First-principles data

a hydrogen-like model (on r2SCAN's band mass) predicts that Hg_i in ordered Hg0.75Cd0.25Se (space group Pmn2_1) (remark: a hydrogen-like estimate) has a defect's donor level, below the conduction-band bottom of 0.00 eV.
r2SCAN, against HSE06's band edges gives H_i in ordered Ga1.5Al0.5O3 (space group Cm) a defect's donor level, below the conduction-band bottom of 0.42 eV, a defect's acceptor level, above the valence-band top of 4.19 eV, a defect's deepest level, from the nearer band edge of 0.42 eV and a formation energy of interstitial H⁺ at the valence-band top, from H2 gas of -2.02 eV.